We ran HSE on Sb3S4Cl (Cc) and found that its magnetic moment is 0.00 μB/atom. When BaScBi (I4/mmm, no. 139) is calculated with r2SCAN+rVV10, the states at Fermi level with spin-orbit coupling is 0.62 per eV per atom. When TiGeTe6 (C2/m, no. 12) is calculated with HSE, the calculated band gap is 0.56 eV. When Fe3Ni2 (C2/m, no. 12) is calculated with PBEsol+SOC, the density of states within about 0.2 eV of the Fermi level is 1.143 states/eV per atom, the largest spin moment on one atom is 2.503 μB and the largest orbital moment on one atom, in size is 0.049 μB. Experimentally, Fe0.6Ni0.4 (alloy, Fm-3m) has an ordered moment of 2.44 μB (polycrystal, for Fe, 298 K, disordered, neutron scattering). When Ru8Si7As (Pm-3m, no. 221) is calculated with r²SCAN, the volume is 12.6 Å³/atom. We ran LDA on Sr3ZrFeRuO9 (P3m1) and found that its density of states within about 0.4 eV of the Fermi level is 0.360 states/eV per atom, its spin polarisation near the Fermi level is -11.17 % and its largest spin moment on one atom is 1.493 μB. We ran r²SCAN on InZrTe (P4/nmm, no. 129) and found that its interband ε2 (0.5 eV) is 17, its interband ε2 (0.75 eV) is 17, its interband ε2 (1 eV) is 21, its interband ε2 (1.25 eV) is 13, its interband ε2 (1.5 eV) is 12 and its interband ε2 (2 eV) is 10. When Zr4Cu3As8 (P-4m2, no. 115) is calculated with r²SCAN (remark: metallic, and in good metals electrons carry most of the heat), the bulk over shear modulus is 2.05, the longitudinal sound speed is 5.17 km/s, the transverse sound speed is 2.81 km/s, the mean sound speed is 3.14 km/s, the Debye temperature is 358 K and the minimum lattice thermal conductivity is 0.88 W/(m K). When a native sulfur interstitial in antimony trisulfide (C2/m, no. 12) (in the growth that favours it most) is calculated with r2SCAN+rVV10 with HSE06 band edges, the formation energy with Fermi level at valence band top (charge +2) is -0.44 eV, the formation energy with Fermi level at valence band top (charge +1) is 0.11 eV, the formation energy with Fermi level at valence band top (charge 0) is 0.38 eV and the formation energy with Fermi level at valence band top (charge -2) is 2.44 eV. We ran r²SCAN on BeAl2B28 (P1, no. 1) and found that its distance to the next valence band is 0.41 eV. We ran r²SCAN on YCu2As2O4Se2 (C2/m, no. 12) and found that its states at the Fermi level per eV per atom of its element (Y 4d) is 0.005, its states at the Fermi level per eV per atom of its element (Cu 3d) is 0.46, its states at the Fermi level per eV per atom of its element (As 4s) is 0.014, its states at the Fermi level per eV per atom of its element (As 4p) is 0.042, its states at the Fermi level per eV per atom of its element (O 2p) is 0.017 and its states at the Fermi level per eV per atom of its element (Se 4p) is 0.68. We ran r²SCAN on Hf2VPt9 (P4/mmm, no. 123) and found that its nearest neighbours (Pt–Pt) is 2.77 Å, its nearest neighbours (V–Pt) is 2.77 Å and its nearest neighbours (Hf–Pt) is 2.81 Å.